DFT results

t-ZrO₂ was studied in PBE, where its unit cell volume (6 atoms) equals 68.72 Å³.
CaPd2P2 (I4/mmm) was studied in AM05, where its cell volume V equals 163.5 Å³ and its number of formula units Z equals 2.
Within r2SCAN+rVV10, RuP3 (P-1) is found to have a unit-cell volume of 242.4 Å³ and a number of formula units Z of 4.
Within r2SCAN, Nb₂Ge (I4/mcm, no. 140) is found to have a unit cell volume of 204.4 Å³, a number of atoms in the cell of 12 and a volume per atom of 17.03 Å³.